cubic VCrFeSi (F-43m) | r²SCAN | electrons per atom (filled shells, Si 3p) 3.1 | band centre from the Fermi level (filled shells, Si 3p) -4.65 eV
monoclinic C8H12O4S (P2_1) | r²SCAN+rVV10 shifted to the HSE06 gap | onset of direct absorption at 1 per μm 5.43 eV | theoretical onset above band gap 0.14 eV | onset of direct absorption at 10 per μm 6.95 eV | direct absorption at 589 nm 0.00 per μm | efficiency of an ideal solar cell 0.5 μm thick by direct absorption 0.0 %